Computed values

We ran r2SCAN on V2Cu3Sb4 (space group P63/mmc, hexagonal) (remark: metallic, and in good metals electrons carry most of the heat) and found that its K/G is 1.81, its longitudinal wave velocity is 4.68 km s⁻¹, its shear-wave speed c_s is 2.64 km s⁻¹, its v_m is 2.93 km s⁻¹, its Debye temperature is 330 K and its κ_min is 0.79 W/mK.